DFT results

formula	symmetry	method	result
EuCs2F6	I4/mmm	DFT (r2SCAN)	volume of the conventional unit cell 403.7 Å³; number of atoms in the cell 18
Li9SbAs2	Immm	DFT-PBEsol	conventional cell volume 361.6 Å³; number of atoms in the cell 24; volume per atom 15.07 Å³